Computed values

[GAM] LuRu₃B₂ [P6/mmm, No. 191]: ΔEf = -0.39 eV/atom
[r²SCAN+rVV10] Cs2PbSe2S [C2/m]: ΔEf = -0.94 eV/atom
[r2SCAN] Ca₂AgGa₅ [Cmcm, No. 63]: ΔEf = -0.43 eV/atom
[r2SCAN] YZrFe₁₀ [Pmmm, No. 47]: ΔEf = -0.01 eV/atom
[optB86b-vdW] beta-SO₃: ΔEf = -1.10 eV/atom [experimental value: formation enthalpy -105.92 kcal/mol (β, 298 K)]
[r2SCAN] Gd0.667Y2.333GaO6 [Cmc21], random alloy: ΔEf = -3.43 eV/atom
[MS-PBEl] Sr₃RuS₆ [R-3c, No. 167] (remark: doubtful: it includes the strain energy of another functional's geometry): ΔEf = -1.04 eV/atom
[r2SCAN] Fe₃Co₄ [I4/mmm, No. 139] (remark: doubtful: it includes the strain energy of another functional's geometry): ΔEf = -0.19 eV/atom
[r²SCAN+U] Cu₂InCrO₄ [P-3m1, No. 164]: ΔEf = -1.53 eV/atom
[r²SCAN+rVV10] Sn₃Se₂S [P-3m1, No. 164]: ΔEf = -0.43 eV/atom
[MACE-MPA-0 (a learned potential that was trained on PBE), at its own relaxed structure and not DFT's] PbCl2-type ThS₂: ΔEf = -2.00 eV/atom [experimental value: formation enthalpy -626.3 kJ/mol, or -2.164 eV/atom (298 K)]
[vdW-DF2] CsIO3 [R3m]: ΔEf = -1.09 eV/atom [experimental value: CsIO3 (phase not stated): formation enthalpy -525.9 kJ/mol, or -1.09 eV/atom (298 K)]
[r²SCAN+rVV10] Sn₄OS₃ [Pmn2₁, No. 31]: ΔEf = -0.64 eV/atom
[r²SCAN+rVV10] Cu₂C₃N₃H₅I₂ [P-1, No. 2]: ΔEf = -0.05 eV/atom
[rMS-RPBEl] Si₂CAs₄ [Aea2, No. 41] (remark: doubtful: it includes the strain energy of another functional's geometry): ΔEf = 0.49 eV/atom
[r2SCAN] Ni₅AlAs [P4/mmm, No. 123]: ΔEf = -0.37 eV/atom
[r2SCAN] CdSiAs₀.₅P₁.₅ [I-42d, No. 122], random solid solution: ΔEf = -0.27 eV/atom
[r²SCAN+rVV10] Tl₃La₂US₆ [C2/m, No. 12]: ΔEf = -1.60 eV/atom
[PET-OMat-S (machine-learned potential)] Ag₃PTe₄ [Pmn2₁, No. 31]: ΔEf = 0.00 eV/atom
[rev-vdW-DF2] NbTe₃ [P2₁/m, No. 11]: ΔEf = -0.31 eV/atom
[r²SCAN+rVV10] PdPt₃In₂Te₆ [P-3m1, No. 164]: ΔEf = -0.47 eV/atom
[RPA@r²SCAN] MoInO4 [Cmmm]: ΔEf = -1.85 eV/atom
[r2SCAN] Ce2NiPtSn2 [Pmc21]: ΔEf = -0.87 eV/atom
[PBEsol] ScCu₃Ga₂O₆ [P-3m1, No. 164]: ΔEf = -1.70 eV/atom